r²SCAN predicts that FeCo4Ge [C2/m] has a resistivity times mean free path along worst axis of 16.0 ×10⁻¹⁶ Ω m² and a spin polarisation of current of 66 %.
r²SCAN gives VCr2Ru5 [No. 42] a resistivity times mean free path along worst axis of 12.5 ×10⁻¹⁶ Ω m².
r²SCAN predicts that MgCu3P2 [No. 12] has a resistivity times mean free path along worst axis of 30.5 ×10⁻¹⁶ Ω m².
r²SCAN gives CaMg14Zr [No. 187] a resistivity times mean free path along worst axis of 22.8 ×10⁻¹⁶ Ω m².
r²SCAN predicts that TmNi2P2 [I4/mmm] has a resistivity times mean free path along worst axis of 17.9 ×10⁻¹⁶ Ω m².
r²SCAN gives LaGaSi [No. 194] a resistivity times mean free path along worst axis of 42.4 ×10⁻¹⁶ Ω m².
r²SCAN gives Lu2HfIr3 [No. 123] a resistivity times mean free path along worst axis of 30.4 ×10⁻¹⁶ Ω m².
r²SCAN predicts that Sc3Ru3Ga2B [No. 189] has a resistivity times mean free path along worst axis of 24.6 ×10⁻¹⁶ Ω m².
r²SCAN predicts that Sr2CaPd7B2 [No. 166] has a resistivity times mean free path along worst axis of 53.0 ×10⁻¹⁶ Ω m².
r²SCAN gives V3Cr3Si2 [No. 155] a resistivity times mean free path along worst axis of 17.5 ×10⁻¹⁶ Ω m².
r²SCAN predicts that Ca2PdAl12 [No. 125] has a resistivity times mean free path along worst axis of 46.3 ×10⁻¹⁶ Ω m².
r²SCAN gives Mg2Ag3Ga2 [No. 12] a resistivity times mean free path along worst axis of 28.3 ×10⁻¹⁶ Ω m².
r²SCAN predicts that NiNb3S6 [No. 182] has a resistivity times mean free path along worst axis of 264 ×10⁻¹⁶ Ω m².
r²SCAN predicts that BaZn3Ga4 [No. 123] has a resistivity times mean free path along worst axis of 38.0 ×10⁻¹⁶ Ω m².
r²SCAN gives Mg2ZnGa2 [No. 38] a resistivity times mean free path along worst axis of 10.7 ×10⁻¹⁶ Ω m².
r²SCAN predicts that Y3Ru [Cmcm] has a resistivity times mean free path along worst axis of 32.3 ×10⁻¹⁶ Ω m².
r²SCAN predicts that YMg5Ir2 [Immm] has a resistivity times mean free path along worst axis of 22.9 ×10⁻¹⁶ Ω m².
r²SCAN predicts that Hf6RuTe2 [P-62m] has a resistivity times mean free path along worst axis of 54.3 ×10⁻¹⁶ Ω m².
r²SCAN gives Mg2ZrFe9 [No. 166] a resistivity times mean free path along worst axis of 17.4 ×10⁻¹⁶ Ω m² and a spin polarisation of current of 62 %.
r²SCAN gives Ca5Rh2 [No. 15] a resistivity times mean free path along worst axis of 39.6 ×10⁻¹⁶ Ω m².
r²SCAN gives YRh4Ge6 [No. 121] a resistivity times mean free path along worst axis of 91.1 ×10⁻¹⁶ Ω m².
r²SCAN gives Y5Ga3 [No. 130] a resistivity times mean free path along worst axis of 47.0 ×10⁻¹⁶ Ω m² and a spin polarisation of current of -9 %.
r²SCAN predicts that CoRh2Ga3 [No. 123] has a resistivity times mean free path along worst axis of 19.7 ×10⁻¹⁶ Ω m².
r²SCAN gives LaNiZn [No. 12] a resistivity times mean free path along worst axis of 26.7 ×10⁻¹⁶ Ω m².
r²SCAN gives CuAg2Zn6 [Cmmm] a resistivity times mean free path along worst axis of 10.9 ×10⁻¹⁶ Ω m².
r²SCAN gives CaMo6S8 [R-3] a resistivity times mean free path along worst axis of 40.1 ×10⁻¹⁶ Ω m².
r2SCAN+rVV10 predicts that Ba2RuRhSi2 [No. 115] has a resistivity times mean free path along worst axis of 35.6 ×10⁻¹⁶ Ω m² and a spin polarisation of current of 57 %.
r²SCAN predicts that Er2Au [No. 62] has a resistivity times mean free path along worst axis of 29.0 ×10⁻¹⁶ Ω m².
r²SCAN predicts that Y2RuIr3Ge4 [No. 115] has a resistivity times mean free path along worst axis of 47.0 ×10⁻¹⁶ Ω m².
r²SCAN predicts that TbAg2Si2 [No. 139] has a resistivity times mean free path along worst axis of 21.8 ×10⁻¹⁶ Ω m².
r²SCAN predicts that HoRh2Si2 [No. 139] has a resistivity times mean free path along worst axis of 19.0 ×10⁻¹⁶ Ω m².
r²SCAN gives FeNi2RhN [No. 123] a resistivity times mean free path along worst axis of 9.56 ×10⁻¹⁶ Ω m² and a spin polarisation of current of 6 %.